## Sr4Os6O19 (I23)
DFT-r2SCAN results
net moment: 0.00 μB/formula unit

## BaMgSn (#129)
r²SCAN+rVV10 results
total magnetic moment: 0.00 μB/formula unit

## Ba2CuZnO2Se2 (P3m1)
DFT-r2SCAN results
magnetic moment per formula unit: 0.83 μB

## TlBi24Ga7O48 (#8)
r²SCANh results
magnetic moment: 0.00 μB/formula unit